According to HSE06 hybrid DFT, Sc on Zr's site in Cs2ZrF6 (P-3m1) (remark: further charges may be stable) has a (0/-) thermodynamic transition level above the valence band edge of 2.12 eV and a (0/-) thermodynamic transition level below the conduction band edge of 7.10 eV.
According to r2SCAN with HSE06 band edges, sulfur on the oxygen site in Si₅O(PO₄)₆ (silicon oxide phosphate) (R3̄) (site 18f at 0.02 0.82 0.41) (remark: further charges may be stable) has a (+/0) thermodynamic transition level above the valence band edge of 0.97 eV and a (+/0) thermodynamic transition level below the conduction band edge of 6.87 eV.
According to PBE0, La on Ca's site next to interstitial F in CaF2 (Fm-3m) (remark: the host may rearrange around La_Ca–F_i(-1)) has a (0/-) thermodynamic transition level above the valence band edge of 9.46 eV.
According to HSE06 hybrid DFT, P vacancy in CuP10 (P-1) (site 2i at 0.17 0.13 0.01) has a (+/0) thermodynamic transition level above the valence band edge of 0.02 eV, a (+/0) thermodynamic transition level below the conduction band edge of 1.65 eV, a (0/-) thermodynamic transition level above the valence band edge of 0.68 eV and a (0/-) thermodynamic transition level below the conduction band edge of 0.99 eV.
According to HSE06 hybrid DFT, potassium on the barium site in B6 Ba7 O18 Zr1 (R3̄) (site 18f at 0.04 0.47 0.31) (remark: further charges may be stable) has a (0/-) thermodynamic transition level above the valence band edge of 0.70 eV and a (0/-) thermodynamic transition level below the conduction band edge of 5.04 eV.
According to r2SCAN+rVV10 with HSE06 band edges, a germanium-on-indium antisite defect in Ag1 Ge1 In1 Te4 (I4̄) has a (+/0) thermodynamic transition level above the valence band edge of 0.76 eV, a (+/0) thermodynamic transition level below the conduction band edge of 0.58 eV, a (0/-) thermodynamic transition level above the valence band edge of 0.84 eV and a (0/-) thermodynamic transition level below the conduction band edge of 0.51 eV.
According to DD-RSH-CAM, nitrogen on the selenium site in Ag1 Bi2 Cl1 Se3 (P2₁/m) (site 2e at 0.05 0.25 0.15) has a (0/-) thermodynamic transition level above the valence band edge of 0.00 eV and a (0/-) thermodynamic transition level below the conduction band edge of 1.17 eV.
According to HSE06 hybrid DFT, O on F's site in BaTaF7 (Pa-3) (site 24d at 0.1 0.13 0.77) has a (2+/+) thermodynamic transition level above the valence band edge of 0.49 eV, a (2+/+) thermodynamic transition level below the conduction band edge of 7.57 eV, a (+/0) thermodynamic transition level above the valence band edge of 2.13 eV, a (+/0) thermodynamic transition level below the conduction band edge of 5.94 eV, a (0/-) thermodynamic transition level above the valence band edge of 3.89 eV and a (0/-) thermodynamic transition level below the conduction band edge of 4.17 eV.
At the r2SCAN with HSE06 band edges level, aluminum on the beryllium site in ordered BeTe₀.₅S₀.₅ (I4̄2d) shows a (+/0) thermodynamic transition level above the valence band edge of 2.85 eV, a (+/0) thermodynamic transition level below the conduction band edge of 0.14 eV, a (0/-) thermodynamic transition level above the valence band edge of 2.91 eV and a (0/-) thermodynamic transition level below the conduction band edge of 0.08 eV.
At the HSE06 hybrid DFT level, an antimony-on-gallium antisite defect in ordered Ga₀.₈₇₅Al₀.₁₂₅Sb (F4̄3m) (site 4a at 0 0 0) (remark: further charges may be stable) shows a (2+/+) thermodynamic transition level above the valence band edge of 0.45 eV, a (2+/+) thermodynamic transition level below the conduction band edge of 0.48 eV, a (+/0) thermodynamic transition level above the valence band edge of 0.82 eV and a (+/0) thermodynamic transition level below the conduction band edge of 0.11 eV.
According to r2SCAN+rVV10 with HSE06 band edges, a missing tellurium atom in ordered Cd₀.₅Zn₀.₅Te (I4̄2d) has a (2+/0) thermodynamic transition level above the valence band edge of 0.67 eV, a (2+/0) thermodynamic transition level below the conduction band edge of 1.21 eV, a (0/2-) thermodynamic transition level above the valence band edge of 1.61 eV and a (0/2-) thermodynamic transition level below the conduction band edge of 0.27 eV.
According to r2SCAN with HSE06 band edges, neodymium on the titanium site in O9 P2 Ti2 (P1̄) (site 2i at 0.28 0.77 0.15) (remark: further charges may be stable; 4f levels left out) has a (0/-) thermodynamic transition level above the valence band edge of 1.55 eV and a (0/-) thermodynamic transition level below the conduction band edge of 3.24 eV.
According to HSE06 hybrid DFT, selenium on the bromine site in Br7 S1 Ta3 (Cm) (site 4b at 0.18 0.25 0.27) has a (0/-) thermodynamic transition level above the valence band edge of 0.96 eV and a (0/-) thermodynamic transition level below the conduction band edge of 0.62 eV.
At the DD-RSH-CAM level, aluminum on the germanium site in Ag1 Cu1 Ge1 Hg1 S4 (I4̄) shows a (0/-) thermodynamic transition level above the valence band edge of 0.73 eV and a (0/-) thermodynamic transition level below the conduction band edge of 0.61 eV.
According to r2SCAN with HSE06 band edges, the hydrogen interstitial in ordered Mg₀.₂₅Zn₀.₇₅O (Cm) has a (+/0) thermodynamic transition level above the valence band edge of 3.02 eV and a (+/0) thermodynamic transition level below the conduction band edge of 0.05 eV.
According to r2SCAN with HSE06 band edges, interstitial F in YF3 (P-3c1) has a (+/0) thermodynamic transition level above the valence band edge of 0.82 eV, a (+/0) thermodynamic transition level below the conduction band edge of 9.20 eV, a (0/-) thermodynamic transition level above the valence band edge of 2.35 eV and a (0/-) thermodynamic transition level below the conduction band edge of 7.67 eV.
At the DD-RSH-CAM level, a missing oxygen atom in Ag2 O4 Zn1 (I4₁/a) (remark: The perfect crystal gains by a distortion that a defect or a carrier set off in another calculation, so it is probably unstable at 0 K, and these numbers are for the undistorted form) shows a (2+/+) thermodynamic transition level above the valence band edge of 0.58 eV, a (2+/+) thermodynamic transition level below the conduction band edge of 1.95 eV, a (-/2-) thermodynamic transition level above the valence band edge of 2.14 eV and a (-/2-) thermodynamic transition level below the conduction band edge of 0.39 eV.
At the r2SCAN with HSE06 band edges level, the hydrogen interstitial in Hf3 N2 O3 (Cm) (remark: further charges may be stable) shows a (+/-) thermodynamic transition level above the valence band edge of 2.82 eV and a (+/-) thermodynamic transition level below the conduction band edge of 1.61 eV.
At the r2SCAN+rVV10 with HSE06 band edges level, N on Se's site in GaSe (P-6m2) (site 2i at 2/3 1/3 0.15) shows a (0/-) thermodynamic transition level above the valence band edge of 0.18 eV and a (0/-) thermodynamic transition level below the conduction band edge of 1.66 eV.
According to HSE06 hybrid DFT, interstitial Te in MgBe2Te3 (Cc) has a (2+/+) thermodynamic transition level above the valence band edge of 0.35 eV, a (2+/+) thermodynamic transition level below the conduction band edge of 2.41 eV, a (+/0) thermodynamic transition level above the valence band edge of 0.37 eV, a (+/0) thermodynamic transition level below the conduction band edge of 2.38 eV, a (0/-) thermodynamic transition level above the valence band edge of 2.07 eV and a (0/-) thermodynamic transition level below the conduction band edge of 0.69 eV.
According to HSE06 hybrid DFT, N on O's site in Y2ZnO4 (C2/m) (site 4i at 0.25 0 0.37) has a (0/-) thermodynamic transition level above the valence band edge of 1.65 eV and a (0/-) thermodynamic transition level below the conduction band edge of 2.98 eV.
According to r2SCAN with HSE06 band edges, iron on the tellurium site in γ-tellurium dioxide has a (2+/+) thermodynamic transition level above the valence band edge of 0.18 eV, a (2+/+) thermodynamic transition level below the conduction band edge of 4.06 eV, a (+/0) thermodynamic transition level above the valence band edge of 0.89 eV, a (+/0) thermodynamic transition level below the conduction band edge of 3.35 eV, a (0/-) thermodynamic transition level above the valence band edge of 1.16 eV and a (0/-) thermodynamic transition level below the conduction band edge of 3.09 eV.
According to DD-RSH-CAM, magnesium on the indium site in rh-indium oxide (remark: further charges may be stable) has a (0/-) thermodynamic transition level above the valence band edge of 1.83 eV and a (0/-) thermodynamic transition level below the conduction band edge of 1.87 eV.
According to r2SCAN with HSE06 band edges, fluorine on the oxygen site in Ba2 Ca1 O6 Pd3 (Fmmm) (site 32p at 0.19 0.12 0.4) (remark: further charges may be stable) has a (+/0) thermodynamic transition level above the valence band edge of 1.38 eV, a (+/0) thermodynamic transition level below the conduction band edge of 1.68 eV, a (0/-) thermodynamic transition level above the valence band edge of 1.74 eV and a (0/-) thermodynamic transition level below the conduction band edge of 1.33 eV.
According to r2SCAN meta-GGA, zirconium on the scandium site in bixbyite scandium oxide has a (+/-) thermodynamic transition level above the valence band edge of 4.38 eV.
At the HSE06 hybrid DFT level, N on O's site in ZrSiO4 (I41/amd) (remark: N_O(+5) can rearrange into a lower defect; N_O(+5) may not be converged; the host may rearrange around N_O(+4); the host may rearrange around N_O(+5)) shows a (5+/4+) thermodynamic transition level above the valence band edge of 0.81 eV and a (5+/4+) thermodynamic transition level below the conduction band edge of 5.65 eV.
According to r2SCAN meta-GGA, tungsten on the hafnium site in a-Hf₁₈.₁₈Si₁₈.₁₈O₄₅.₄₅N₁₈.₁₈ (mean over sites) (remark: the same calculation in HSE06 failed its lab check in oxides; a learned potential made the glass) has a (2+/+) thermodynamic transition level above the valence band edge of 1.51 eV, a (+/0) thermodynamic transition level above the valence band edge of 2.16 eV and a (0/-) thermodynamic transition level above the valence band edge of 3.01 eV.
According to HSE06 hybrid DFT, carbon on the phosphorus site in Ba1 P4 Te2 (Pnma) (site 8d at 0.07 0.01 0.46) has a (3+/+) thermodynamic transition level above the valence band edge of 0.20 eV, a (3+/+) thermodynamic transition level below the conduction band edge of 1.50 eV, a (+/0) thermodynamic transition level above the valence band edge of 0.24 eV, a (+/0) thermodynamic transition level below the conduction band edge of 1.47 eV, a (0/-) thermodynamic transition level above the valence band edge of 0.54 eV and a (0/-) thermodynamic transition level below the conduction band edge of 1.17 eV.
At the HSE06 hybrid DFT level, N vacancy in GaAlN2 (P3m1) (site 1b at 1/3 2/3 0.87) (remark: further charges may be stable) shows a (3+/+) thermodynamic transition level above the valence band edge of 0.46 eV, a (3+/+) thermodynamic transition level below the conduction band edge of 3.75 eV, a (+/0) thermodynamic transition level above the valence band edge of 3.62 eV, a (+/0) thermodynamic transition level below the conduction band edge of 0.59 eV, a (0/-) thermodynamic transition level above the valence band edge of 3.81 eV and a (0/-) thermodynamic transition level below the conduction band edge of 0.40 eV.
At the HSE06 hybrid DFT level, interstitial Mg in wurtzite MgSe (P63mc) (remark: further charges may be stable) shows a (2+/+) thermodynamic transition level above the valence band edge of 3.08 eV and a (2+/+) thermodynamic transition level below the conduction band edge of 0.60 eV.
According to HSE06 hybrid DFT, aluminum on the titanium site in Ca1 O6 Sc2 Ti1 (R3) (remark: further charges may be stable) has a (+/-) thermodynamic transition level above the valence band edge of 0.91 eV and a (+/-) thermodynamic transition level below the conduction band edge of 4.30 eV.
According to HSE06 hybrid DFT, a missing zinc atom in S2 Se1 Zn3 (Cc) (site 4a at 0.02 0.24 0.5) has a (2+/0) thermodynamic transition level above the valence band edge of 0.48 eV, a (2+/0) thermodynamic transition level below the conduction band edge of 2.50 eV, a (0/-) thermodynamic transition level above the valence band edge of 0.80 eV, a (0/-) thermodynamic transition level below the conduction band edge of 2.19 eV, a (-/2-) thermodynamic transition level above the valence band edge of 0.91 eV and a (-/2-) thermodynamic transition level below the conduction band edge of 2.07 eV.